According to DFT (PBEsol), Cs2TlNiF6 (Fm-3m) has a unit cell volume (Z = 4) of 701.9 Å³.
According to r2SCAN+rVV10, ScCuCdP₂ (P3m1) has a unit cell volume (5 atoms) of 91.50 Å³.
According to PET-OMat-S (machine-learned potential), TaCuAl10 (R-3) has a unit cell volume (hexagonal axes) of 580.2 Å³ and a number of formula units Z of 3.
At the r2SCAN meta-GGA level, FeAsSe (P2₁/c) shows a unit cell volume of 188.3 Å³, a number of atoms in the cell of 12 and a volume per atom of 15.69 Å³.
At the r2SCAN+D3(BJ) level, HfSnO₄ (P2/c) shows a unit cell volume of 144.0 Å³ and a number of formula units Z of 2.
At the r2SCAN+U+rVV10 level, Tl₃CoBr₅ (I4/mcm) shows a unit cell volume (36 atoms) of 1107 Å³.
At the r2SCAN meta-GGA level, β-TaNO (P2₁/c) shows a unit cell volume (Z = 4) of 128.6 Å³.
According to DFT (PBEsol), BaLaSr₂Zn (Cmcm) has a unit cell volume of 809.2 Å³, a number of formula units Z of 4 and a volume per atom of 40.46 Å³.
At the HISS level, Ag₄CuAu₃Bi₄ (I4̄2m) shows a unit cell volume of 528.2 Å³ and a number of atoms in the cell of 24.
According to r2SCAN meta-GGA, ZnBe₂O₃ (Cmc2₁) has a unit cell volume (24 atoms) of 196.6 Å³.
At the DFT (PBE) level, CoNi₂Cu₃ (Pmmm) shows a unit cell volume of 68.42 Å³ and a number of formula units Z of 1.
At the SCAN+rVV10 level, TiWS₂Se₂ (P3̄m1) shows a unit cell volume (6 atoms) of 117.2 Å³.
According to r2SCAN meta-GGA, rock-salt ScN (Fm-3m) has a unit cell volume (8 atoms) of 91.73 Å³.
According to DFT (PBEsol), Ni₆AgCu (C2/m) has a unit cell volume (16 atoms) of 180.2 Å³.
At the DFT-LDA level, HfPd₂Te₆ (R3̄) shows a unit cell volume (hexagonal axes, 27 atoms) of 680.8 Å³.
According to HSE06 hybrid DFT, RbBaSrTlI₆ (R3) has a unit cell volume (hexagonal axes, Z = 3) of 1568 Å³.
According to r2SCAN meta-GGA, BaAu₂As₂ (P2₁/m) has a unit cell volume (Z = 2) of 231.8 Å³.
According to PET-OMAD-S (machine-learned potential), Li₂CdSnS₄ (Pmn2₁) has a unit cell volume of 357.4 Å³ and a number of formula units Z of 2.
According to r2SCAN meta-GGA, Rb₂LiYF₆ (Fm3̄m) has a unit cell volume (Z = 4) of 620.0 Å³.
According to DFT-LDA, ordered Mg₀.₄Zn₀.₆O (Imm2) has a unit cell volume of 230.3 Å³ and a number of atoms in the cell of 20.
According to r2SCAN+rVV10, LiSnSb₂ (P4/mmm) has a unit cell volume of 99.64 Å³ and a number of formula units Z of 1.
According to r2SCAN+rVV10, CdIn₂GeN₄ (I4̄) has a unit cell volume of 227.2 Å³ and a number of atoms in the cell of 16.
At the r2SCAN meta-GGA level, V₃CrB₄ (Amm2) shows a unit cell volume of 140.3 Å³, a number of atoms in the cell of 16 and a volume per atom of 8.770 Å³.
At the DFT (PBEsol) level, Fr2PdH4 (I4/mmm) shows a unit cell volume of 346.0 Å³, a number of atoms in the cell of 14 and a volume per atom of 24.71 Å³.
According to vdW-DF-cx, corundum-type Ti2O3 (R-3c) has a unit cell volume (hexagonal axes, Z = 6) of 307.2 Å³ and a volume per atom of 10.24 Å³.
At the DFT (PBEsol) level, livingstonite (HgSb₄S₈) shows a unit cell volume (Z = 8) of 2407 Å³.
At the DFT (PBEsol) level, FrRbK₂BrCl₃ (Pm) shows a unit cell volume (8 atoms) of 288.0 Å³ and a volume per atom of 36.00 Å³.
According to MACE-MPA-0 (machine-learned potential), Hf₃Fe (P4/mmm) has a unit cell volume (4 atoms) of 74.79 Å³.
At the r2SCAN meta-GGA level, InZr₂TiN₅ (Pnma) shows a unit cell volume (36 atoms) of 453.2 Å³.
At the DFT (PBE) level, Cu₂BeBS₄ (I4̄) shows a unit cell volume (Z = 2) of 243.5 Å³.
At the SCAN level, LiIBr₂ (P6₃/mmc) shows a unit cell volume (8 atoms) of 248.4 Å³.
At the PET-OMAD-S (machine-learned potential) level, Ge₃Sn₂Se₄Te (R3m) shows a unit cell volume (hexagonal axes) of 732.4 Å³ and a number of formula units Z of 3.